r2SCAN+rVV10 gives Fm-3m BaF2(111) on Pnma YCuS2(001), fit 2 a work per unit area to separate the interface into two free surfaces of 0.325 J m⁻², a minimum interfacial distance of 2.05 Å and a dipole potential step across the interface of -0.568 eV.
r2SCAN+rVV10 gives the rock-salt NdSb(100)/orthorhombic BaPd(010) interface a work per unit area to separate the interface into two free surfaces of 0.85 J m⁻², a minimum interfacial distance of 3.41 Å and a Φ(NdSb) − Φ(BaPd) of 1.82 eV.
r2SCAN+rVV10 predicts that the cubic Ca(111)/rhombohedral Ba3Nb2O8(0001) interface (remark: this method failed a lab check: work of separation) has a work per unit area to separate the interface into two free surfaces of 0.559 J m⁻².
r2SCAN+rVV10 gives the orthorhombic CaTiO3(010)/rhombohedral KPrO2(10-14) interface, fit 2 a work per unit area to separate the interface into two free surfaces of 2.55 J m⁻², a minimum interfacial distance of 1.90 Å and a dipole potential step across the interface of 2.93 eV.
r2SCAN+rVV10 predicts that the rhombohedral RbDyO2(0001)/tetragonal InGaSb2(112) [zincblende (110)] interface has a work per unit area to separate the interface into two free surfaces of 0.29 J m⁻², a minimum interfacial distance of 3.70 Å and a dipole potential step across the interface of -2.37 eV.
r2SCAN+rVV10 gives Pnma NiGe(011) on R-3 SbI3(0001) (remark: this method failed a lab check: work of separation) a work per unit area to separate the interface into two free surfaces of 0.31 J m⁻².
r2SCAN+rVV10 gives the Ag(001)/B-terminated ScB2(11−21) interface a reversible work per unit area to separate the interface into two free surfaces of 2.29 J m⁻², a W_ad (capped at 2γ_metal) of 2.29 J m⁻², a contact angle of 40 deg and an interface distance d_int of 1.94 Å.
r2SCAN+rVV10 predicts that the trigonal SrZn2As2(10-11)/cubic CaSe(100) interface has a work per unit area to separate the interface into two free surfaces of 0.81 J m⁻², a minimum interfacial distance of 2.63 Å and a dipole potential step across the interface of 0.41 eV.
r2SCAN+rVV10 gives the rosiaite-type PbSb2O6(10-12)/orthorhombic SiS2(110) interface a work per unit area to separate the interface into two free surfaces of 0.26 J m⁻², a minimum interfacial distance of 2.86 Å and a dipole potential step across the interface of 0.94 eV.
r2SCAN+rVV10 predicts that the C15 ZrW2(111)/TiO2(101) (P42/mnm) interface (remark: this method failed a lab check: work of separation) has a work per unit area to separate the interface into two free surfaces of 3.18 J m⁻².
r2SCAN+rVV10 predicts that the chalcopyrite MgGeAs2(001)/hexagonal InGaO3(11-20) interface has a work per unit area to separate the interface into two free surfaces of 1.72 J m⁻² and a minimum interfacial distance of 1.92 Å.
r2SCAN+rVV10 gives the hexagonal MnBi(10-10)/orthorhombic Sc2Te3(001) interface (remark: this method failed a lab check: work of separation) a work per unit area to separate the interface into two free surfaces of 0.89 J m⁻².
r2SCAN+rVV10 predicts that P4/nmm BaHI(001) on Ia-3 Sc2O3(100) has a work per unit area to separate the interface into two free surfaces of 0.702 J m⁻², a minimum interfacial distance of 2.43 Å and a dipole potential step across the interface of -0.244 eV.
r2SCAN+rVV10 predicts that the Y(0001)/Ti-terminated Ti2AlN(0001) interface (remark: this method failed its lab check) has a reversible work per unit area to separate the interface into two free surfaces of 3.29 J m⁻², a W_ad (capped at 2γ_metal) of 2.42 J m⁻² and a contact angle of 0 deg.
r2SCAN+rVV10 predicts that P-4m2 AlInAs2(001) [zincblende (100)] on P42/ncm AuBr(001) has a work per unit area to separate the interface into two free surfaces of 0.312 J m⁻², a minimum interfacial distance of 3.27 Å and a dipole potential step across the interface of 0.558 eV.
r2SCAN+rVV10 predicts that Pnma PtSi(101) on P-62m SrP(10-10) (remark: this method failed a lab check: work of separation) has a work per unit area to separate the interface into two free surfaces of 1.89 J m⁻².
r2SCAN+rVV10 predicts that the tetragonal Ca4As2O(001)/cubic GaP(110) interface has a work per unit area to separate the interface into two free surfaces of 0.660 J m⁻², a minimum interfacial distance of 2.31 Å and a dipole potential step across the interface of -1.58 eV.
r2SCAN+rVV10 predicts that the rhombohedral Bi2Se3(0001)/zircon-type YVO4(100) interface has a work per unit area to separate the interface into two free surfaces of 0.29 J m⁻², a minimum interfacial distance of 3.01 Å and a dipole potential step across the interface of -0.13 eV.
r2SCAN+rVV10 gives P6/mmm TaB2(10-11) on R-3 Zn2SiO4(21-31) (remark: this method failed a lab check: work of separation) a work per unit area to separate the interface into two free surfaces of 1.34 J m⁻².
r2SCAN+rVV10 gives the CsCl-type ThTe(111)/monoclinic ZrO2(110) interface (remark: this method failed a lab check: work of separation) a work per unit area to separate the interface into two free surfaces of 1.96 J m⁻².
r2SCAN+rVV10 gives the tetragonal NbTe4(100)/cubic GaN(110) interface (remark: this method failed a lab check: work of separation) a work per unit area to separate the interface into two free surfaces of 0.549 J m⁻².
r2SCAN+rVV10 gives Pm-3m SrMg(110) on Im-3m Nb(110), fit 2 a work per unit area to separate the interface into two free surfaces of 2.02 J m⁻², a minimum interfacial distance of 3.03 Å and a Φ(SrMg) − Φ(Nb) of -1.73 eV.
r2SCAN+rVV10 gives the stannite Cu2CdGeTe4(001)/tetragonal GeO2(100) interface a work per unit area to separate the interface into two free surfaces of 0.44 J m⁻², a minimum interfacial distance of 2.12 Å and a dipole potential step across the interface of -0.94 eV.
r2SCAN+rVV10 gives the cubic ZnS(110)/orthorhombic BaSiO3(001) interface a work per unit area to separate the interface into two free surfaces of 0.87 J m⁻², a minimum interfacial distance of 2.01 Å and a dipole potential step across the interface of 2.37 eV.